Calculations on GeHfO8Pb2 in No. 47 with AM05 yield a conventional cell volume (12 atoms) of 151.0 Å³.